First-principles data

Crystal, Symmetry, Functional, Remark, Magnetic moment per formula unit [μB]
Ho3Ga5O12 (holmium gallium garnet), "Ia-3d, No. 230", r²SCAN, 4f moments left out, 0.00